With PET-OMat-S+D3(BJ) (machine-learned potential), we obtain for NaBO2 (Cmc21) (remark: doubtful: it relaxed to a cell whose proportions differ from the given one's by over 8%) a cell volume V of 203.7 Å³, a number of formula units Z of 4 and a volume per atom of 12.73 Å³.